Simulation summary

A F-for-O substitution in scheelite-type CaSeO4 (assuming phase equilibrium with the bulk decomposition products) was studied in r2SCAN with HSE06 band edges, where its defect formation energy at the valence band maximum (q = +1) equals -0.92 eV, its defect formation energy at the valence band maximum (q = 0) equals 1.17 eV and its defect formation energy at the valence band maximum (q = -1) equals 4.33 eV.
An O vacancy in tuite (Ca3(PO4)2) (lattice site 18h, frac. coords 0.16 0.84 0.57, in the growth limit where the defect forms most readily) was studied in r2SCAN with HSE06 band edges (remark: further charges may be stable), where its defect formation energy at the valence band maximum (q = +2) equals -5.55 eV, its defect formation energy at the valence band maximum (q = +1) equals -1.64 eV and its defect formation energy at the valence band maximum (q = 0) equals 1.26 eV.
Within r2SCAN+rVV10 with HSE06 band edges, a F-for-Se substitution in monoclinic SrTeSe2 in No. 6 (growth environment most conducive to this defect, lattice site 2c (0.51, 0.25, 0.14)) is found to have a defect formation energy at the valence band maximum (q = +1) of 1.12 eV and a defect formation energy at the valence band maximum (q = -1) of 2.32 eV.
Within r2SCAN with HSE06 band edges, a Cu-for-Mg substitution in rhombohedral CsMgH3 in No. 166 (equilibrated with the material's decomposition phases, lattice site 6c (0, 0, 0.38)) (remark: further charges may be stable) is found to have a defect formation energy at the valence band maximum (q = +3) of -1.10 eV, a defect formation energy at the valence band maximum (q = +2) of -0.46 eV, a defect formation energy at the valence band maximum (q = +1) of 0.24 eV, a defect formation energy at the valence band maximum (q = 0) of 2.57 eV, a defect formation energy at the valence band maximum (q = -1) of 4.91 eV and a defect formation energy at the valence band maximum (q = -2) of 9.57 eV.